Simulation summary

Q: What does r2SCAN+rVV10 give for Eu₂GeO₄ in I4/mmm?
A: The conventional cell volume (14 atoms) is 178.1 Å³.